Calculated properties

Calculations on Nb₂RuN in P6̄m2 with HSEsol yield a cell volume V of 52.18 Å³ and a number of formula units Z of 1.
With r²SCAN+rVV10, we obtain for CoNi₂Ga₃ in P4/mmm a cell volume V of 70.03 Å³ and a number of atoms in the cell of 6.
With DFT (r2SCAN), we obtain for ScV₂B₆ in R3̄m a cell volume V (hexagonal axes) of 227.1 Å³ and a number of atoms in the cell of 27.
With DFT (r2SCAN), we obtain for TaTi₂Mo₃ in P4/mmm a cell volume V of 96.32 Å³, a number of formula units Z of 1 and a volume per atom of 16.05 Å³.
With r²SCAN+rVV10, we obtain for Sb in Cmce a cell volume V (16 atoms) of 498.1 Å³.
Calculations on NiAg3Al6 in P-3m1 with DFT (PBEsol) yield a cell volume V of 327.9 Å³ and a number of atoms in the cell of 20.
Calculations on NbWRhCu in Pmm2 with PET-OMat-S (machine-learned potential) yield a cell volume V (Z = 1) of 60.17 Å³.
With r²SCAN+rVV10, we obtain for Mg(BF₄)₂ in P3̄m1 a cell volume V (Z = 1) of 122.8 Å³.
With DFT-LDA, we obtain for Mg₂YAu₂ in I4/mmm a cell volume V (Z = 2) of 201.3 Å³.
Calculations on Mg₂Pb₃S₃Se₂ in R3m with DFT (PBEsol) yield a cell volume V (hexagonal axes, 30 atoms) of 704.5 Å³.
With vdW-DF-cx, we obtain for rhombohedral Sb₂Se₃ in R3̄m a cell volume V (hexagonal axes) of 408.5 Å³ and a number of formula units Z of 3.
Calculations on BaMgAu2Zn2 in C2/m with SOGGA yield a cell volume V (Z = 2) of 259.6 Å³.
With PET-OMat-S+D3(BJ) (machine-learned potential), we obtain for AlN a cell volume V (4 atoms) of 41.61 Å³.
Calculations on CdB2Te4 in I422 with PET-OMat-S (machine-learned potential) yield a cell volume V (14 atoms) of 368.1 Å³ and a volume per atom of 26.29 Å³.
Calculations on Fr₂Na₃Cl₅ in C2/m with DFT (r2SCAN) yield a cell volume V (20 atoms) of 623.1 Å³ and a volume per atom of 31.16 Å³.
Calculations on SnSiC₂ in Pmm2 with r²SCAN+rVV10 yield a cell volume V of 60.59 Å³, a number of formula units Z of 1 and a volume per atom of 15.15 Å³.